| Crystal | Space group | Case | Method | Result |
|---|---|---|---|---|
| Co2AgAl3 | P4/mmm | - | DFT-PBEsol | lowest optical-branch frequency at the BZ center (negative for an imaginary mode) 76.55 cm⁻¹; 300 K lattice-scattering resistivity in the basal plane 12.21 μΩ-cm; ρ_c (phonon-limited, 300 K) 9.814 μΩ-cm; electron-phonon coupling constant λ 0.193; electron mean free path at room temperature 15.79 nm |
| Ba2La4SO7 | R3m | +3% (0001) biaxial strain | DFT (r2SCAN) | lowest optical-branch frequency at the BZ center (negative for an imaginary mode) 52.98 cm⁻¹ |
| GaBrI2 | P-1 | - | DFT (LDA) | lowest optical-branch frequency at the BZ center (negative for an imaginary mode) 25.57 cm⁻¹ |
| Ba2Ag3Ga | Pmm2 | - | DFT-PBEsol | lowest optical-branch frequency at the BZ center (negative for an imaginary mode) 60.99 cm⁻¹ |
| MgSmPd4In2 | R-3m | - | MACE-MPA-0 (machine-learned potential) | lowest optical-branch frequency at the BZ center (negative for an imaginary mode) 57.87 cm⁻¹ |
| MgInAlTe4 | I-4 | - | PET-OMAD-S (machine-learned potential) | lowest optical-branch frequency at the BZ center (negative for an imaginary mode) 53.06 cm⁻¹ |
| pyrite-type PtN2 | - | +2.4% (001) biaxial strain | r2SCAN+D3(BJ)-ATM | lowest optical-branch frequency at the BZ center (negative for an imaginary mode) 169.3 cm⁻¹; direction-averaged optical dielectric constant 20.92; direction-averaged n(0) 4.574 |
| Ga2AlB3N2P4 | Cm | -0.75% (001) biaxial strain | hybrid DFT (HSE06) | lowest optical-branch frequency at the BZ center (negative for an imaginary mode) 94.06 cm⁻¹ |
| Ta2Cr | P4/nmm | - | DFT (r2SCAN) | lowest optical-branch frequency at the BZ center (negative for an imaginary mode) 59.89 cm⁻¹ |
| D022 VAl3 | - | -0.8% [100] uniaxial strain | DFT (r2SCAN) | lowest optical-branch frequency at the BZ center (negative for an imaginary mode) 229.7 cm⁻¹ |
| VIr2Zn | P4/mmm | +2% biaxial strain in the (001) plane | DFT (r2SCAN) | lowest optical-branch frequency at the BZ center (negative for an imaginary mode) 84.62 cm⁻¹ |
| Y2AlSi2 | Immm | +1% biaxial strain in the (001) plane | PET-OMAD-S (machine-learned potential) | lowest optical-branch frequency at the BZ center (negative for an imaginary mode) 136.9 cm⁻¹ |